Simulation summary

Formula; Symmetry; System; Method; Remark; Result
Cs4TeSeS4; Cm; -; SevenNet-l3i5 (machine-learned potential); -; formation energy per atom -0.84 eV per atom
Mg5Cd2S4Se3; R3m; -; GGA-PBEsol; -; average electron effective mass 0.18 mₑ
RuNaCsBr6; C2; -; HSE; -; calculated smallest direct band-gap energy Eg,dir 1.78 eV
IrY2SrO6; P2_1/c; -; r²SCAN; -; "band gap pressure coefficient -0.1 meV/GPa; calculated band-gap deformation potential dE_g/d ln V 0.01 eV; calculated V(∂Eg^dir/∂V) -0.27 eV; logarithmic volume derivative of the magnetic moment 0.13; bulk modulus B 113 GPa"
La2SrS2F4; I4/mmm; +1% biaxial strain parallel to (001); HSE; -; "calculated smallest direct gap 2.784 eV; strain energy Es 1.691 meV/atom; average in-plane stress (tensile positive) 1.481 GPa"
CuNi4La; F-43m; -; HISS; -; lowest ω_opt(Γ) (< 0 if imaginary) 95.89 cm-1
InCuPd6; P4/mmm; -; r²SCAN; -; "G 41.0 GPa; modulus of elasticity 114 GPa; Poisson's ratio ν 0.39; theoretical density 11.3 g/cm³; bulk modulus B 169 GPa; elastic anisotropy (universal index) 2.2"
Bi3Co2La7; Cmmm; -; r²SCAN+rVV10; -; "La 5d electron count per atom (filled states) 2.2; mean energy of the filled lanthanum 5d states measured from the Fermi level -2.12 eV; La 4f electron count per atom (filled states) 0.2; mean energy of the filled lanthanum 4f states measured from the Fermi level -1.65 eV; Co 3d electron count per atom (filled states) 7.9; mean energy of the filled cobalt 3d states measured from the Fermi level -2.39 eV"
gamma-Ta2Ba4O9; P6_3/m; S_O (5-fold site), site fraction 1/18; r²SCAN; -; ΔE_sub 2.92 eV
SrFeTe2O6; C2/c; -; r²SCAN+U; -; "principal component of the electric field gradient at the tellurium site -46.9 ×10²¹ V/m²; EFG asymmetry parameter η at the Te site 0.46"
PtRhZrMg; F-43m; -; r²SCAN; -; "spectral position of the reflectivity minimum 620 nm; minimum reflectance of the dip 38 %"
Co5NbTi4; P4/mmm; -; r²SCAN; -; "G 85 GPa; modulus of elasticity 218 GPa"
CuB3SeS3; C2/m; -; r²SCAN, of the electrons alone, at long wavelengths; -; "refractive index 2.585; double refraction 0.286"
Pt3Ir3Hf2; Pmmm; -; r²SCAN; -; mean imaginary dielectric constant ε₂ due to interband transitions at wavelengths of 800 to 2500 nm 25
PdRhMnSc; F-43m; -; r²SCAN; -; "real part ε1 of the complex permittivity for 633 nm light -4.1; Im(ε) at 633 nm 13"
GaNi14As (101); P4/mmm; -; r²SCAN; -; specific surface energy 1.79 J/m2
In2Si2O7; Fd-3m; at 300 K; r²SCAN; -; "cubic force at classical thermal amplitudes (% of harmonic) 10; percentage contribution of four-phonon processes to the scattering of heat-carrying phonons 9; coherence contribution to lattice thermal conductivity in percent 24"
Sr2CuZn2Sb3; P63/mmc; at 0.5 GPa; HSE12; -; calculated smallest direct gap 0.332 eV
Zn5Ni4Fe; P4/mmm; -; r²SCAN; -; "stiffness coefficient c11 258 GPa; stiffness coefficient c12 79.8 GPa; stiffness coefficient c13 144 GPa; stiffness coefficient c33 187 GPa; stiffness coefficient c44 113 GPa; stiffness coefficient c66 61.7 GPa"
Ag2CaGe2; I4/mmm; -; r²SCAN; -; "theoretical density 6.55 g/cm³; formation energy ΔEcp relative to the most competing phases 14 meV/atom; cohesive energy per atom 3.44 eV per atom; density of states at the Fermi level 0.26 per eV per atom"
V2GdCs3O8; P-3m1; -; r²SCAN; -; average electron effective mass 1.30 mₑ
GdKFr2Br6; Fm-3m; -; r²SCAN+rVV10 shifted to the HSE06 gap; -; "photon energy at which the direct absorption coefficient reaches 10 μm⁻¹ 6.54 eV; α at 589 nm (direct transitions only) 0.00 per μm; photovoltaic efficiency limit of a 0.5 μm film from direct optical transitions 0.0 %"
Nb2CuSb3; P-4m2; +1.5% [001] uniaxial strain; PET-MAD-S 1.6 (machine-learned potential); -; lowest ω_opt(Γ) (< 0 if imaginary) 86.49 cm-1
Cu5Pd6Te; Immm; -; r²SCAN; -; "Pd 4d electron count per atom (filled states) 9.4; mean energy of the filled palladium 4d states measured from the Fermi level -2.98 eV; Cu 3d electron count per atom (filled states) 9.8; mean energy of the filled copper 3d states measured from the Fermi level -2.26 eV; Te 5s electron count per atom (filled states) 1.7; mean energy of the filled tellurium 5s states measured from the Fermi level -12.83 eV"
PdAu; R-3m; -; r²SCAN; -; "N(E) within ~0.2 eV of EF 0.623 states/eV per atom; Fermi velocity averaged over the Fermi surface 5.223 10⁵ m/s"
IrNbZr2; P4/mmm; -; r²SCAN; -; "average Zr Bader charge 1.21 e; average Nb Bader charge -0.30 e; average Ir Bader charge -2.12 e"
Pt5Sc4Y; P4/mmm; -; LAK; doubtful; N(E) within ~0.2 eV of EF 0.421 states/eV per atom
LaCo2Ge; P63/mmc; -; r²SCAN; -; "interband imaginary permittivity ε″ at 0.5 eV 47; interband imaginary permittivity ε″ at 0.75 eV 30; interband imaginary permittivity ε″ at 1 eV 21; interband imaginary permittivity ε″ at 1.25 eV 21; interband imaginary permittivity ε″ at 1.5 eV 20; interband imaginary permittivity ε″ at 2 eV 16"
vertical MoSTe/WS2 heterostructure of monolayers; -; -; r²SCAN+rVV10; -; "interlayer binding energy per unit area 18.17 meV/Å²; interlayer distance d 3.679 Å; interface dipole Δ -0.102 eV"
LiCd2GaS4; I-42m; -; SevenNet-0 (machine-learned potential); without LO-TO splitting; maximum zone-center phonon frequency (no LO-TO splitting) 301 cm-1
Al3AgSc4; I4/mmm; -; r²SCAN; -; "lattice parameter a 4.786 Å; unit-cell edge length c 13.70 Å; theoretical density 3.901 g/cm³; nearest-neighbor distance averaged over all atoms 2.938 Å"
C10H14Cl4N4Zn; C2/c; -; r²SCAN+rVV10; -; formation energy per atom -0.35 eV per atom